## pyrochlore neodymium zirconate
BEEF-vdW results
formation energy per atom: -3.48 eV per atom
observed: formation enthalpy -4122 kJ/mol (298 K)

## Al₃AsGeMgTe₂ (P2₁)
DFT-HSE06 results
volume per atom: 27.2 Å³ per atom

## cinnabar (HgS) (P3221)
r2SCAN+D3(BJ) results
remark: doubtful: two programs disagree under rev-vdW-DF2
length of lattice vector a: 4.184 Å
observed: a = 4.149, c = 9.495 Å (cinnabar, 298 K, X-ray diffraction)

## Cl₆CsTiTl (P312)
DFT-HSE06 results
calculated Eg (direct): 3.00 eV
calculated electronic band gap Eg with SOC included: 2.90 eV
calculated lowest direct bandgap including spin-orbit interaction: 2.96 eV

## Ca₂N₃Nb (Cmc2₁)
DFT-r2SCAN results
calculated band gap: 3.11 eV

## PrS₆Y₃ (P2₁/m), 600 K
DFT-r2SCAN results
median heat-carrier MFP: 16 nm
median vg (heat carriers): 2.6 km s⁻¹
τ_median of heat-conducting phonons: 6.3 ps

## CuGe₂P₃ (Imm2), (2 1 1) surface plane
DFT-r2SCAN results
surface energy σ: 0.91 J m⁻²

## NiPt₅ (P4/mmm)
DFT-HSE06 results
calculated band gap: 0.00 eV

## Pm-3m FeCo(110) on Fm-3m Cs2PtCl6(110)
r2SCAN+rVV10 results
remark: this method failed a lab check: work of separation
separation work: 1.33 J m⁻²

## Ca2ZrSnN4 (P2/m)
DFT-HSE06 results
calculated Eg (direct): 2.25 eV
calculated electronic band gap Eg with SOC included: 2.14 eV
calculated lowest direct bandgap including spin-orbit interaction: 2.24 eV

## P₈Sr₅ (C2/m), As_P, 4i site, fractional coordinates 0.29, 0, 0.74, growth regime where this defect forms most readily
r2SCAN+rVV10 with HSE06 band edges results
formation energy (EF = Eg/2): 0.03 eV

## Cu2CdSnTe4 (I-42m), +1.5% uniaxial strain along [100]
DFT (LDA) results
volume per atom: 28.4 Å³ per atom

## GdHfN₂ (R3̄m)
DFT-r2SCAN results
bulk modulus K: 217 GPa

## Ta2N (P-31m), at 600 K
DFT-r2SCAN results
remark: metallic, and in good metals electrons carry most of the heat; by r2SCAN, their part is 25 W/(m K) at 300 K; the lattice part leaves out scattering by electrons, so may be too high
κph ∥ a: 18 W/(m·K)
κL,b: 18 W/(m·K)
phonon thermal conductivity parallel to c: 13 W/(m·K)

## AgCdInPo₃ (Cm), temperature: 300
Boltzmann equation in PET-MAD, on a structure that the potential relaxed and DFT didn't results
remark: without scattering by electrons; metallic, and in good metals electrons carry most of the heat; the lattice part leaves out scattering by electrons, so may be too high
average lattice thermal conductivity at 300 K from the Boltzmann transport equation with a machine-learned potential: 1.73 W/(m·K)
κL along the highest-κL direction (BTE, MLIP, 300 K): 1.83 W/(m·K)
lowest directional lattice thermal conductivity at 300 K from the Boltzmann transport equation with a machine-learning interatomic potential: 1.63 W/(m·K)
max/min LTC anisotropy at 300 K (MLIP-BTE): 1.12
average isotopically pure lattice thermal conductivity at 300 K (BTE, machine-learning potential): 1.73 W/(m·K)
phonon thermal conductivity along a at 300 K from the BTE with MLIP force constants: 1.79 W/(m·K)

## α-quartz germanium dioxide (P3₁21), V_O-Hf_Ge associate
PBE0 results
binding energy of the complex (Hf_Ge⁰ + V_O²⁺ → (Hf_Ge–V_O)²⁺, energy released on pairing): 1.05 eV
binding energy of the complex (Hf_Ge⁰ + V_O⁰ → (Hf_Ge–V_O)⁰, energy released on pairing): -0.53 eV